## Ta$_{2}$Mn$_{3}$Os (R$\bar{3}$m, rhombohedral)
r2SCAN meta-GGA results
unit cell volume (hexagonal axes): 259.2 Å³
number of formula units Z: 3

## BaIrO2 (Cmcm)
GGA-PBEsol results
unit cell volume: 268.9 Å³
number of formula units Z: 4
volume per atom: 16.81 Å³

## Sn$_{2}$P$_{2}$Se$_{6}$ (P2$_{1}$/c, monoclinic)
DFT-LDA results
unit cell volume (20 atoms): 473.6 Å³
volume per atom: 23.68 Å³

## BeTe (F-43m)
r2SCAN meta-GGA results
unit cell volume (Z = 4): 182.0 Å³

## TaPd$_{2}$Zn (P4/mmm, tetragonal)
r2SCAN meta-GGA results
unit cell volume (4 atoms): 59.89 Å³

## Ge$_{3}$Si$_{2}$C (Cm, monoclinic)
PET-OMAD-S (machine-learned potential) results
unit cell volume (24 atoms): 452.4 Å³
volume per atom: 18.85 Å³

## Y$_{3}$Pt$_{3}$Al$_{8}$ (C2/m, monoclinic)
r2SCAN meta-GGA results
unit cell volume (28 atoms): 510.7 Å³

## InGaN$_{2}$ (R3m, rhombohedral)
GGA-PBEsol results
unit cell volume (hexagonal axes): 160.4 Å³
number of formula units Z: 3
volume per atom: 13.36 Å³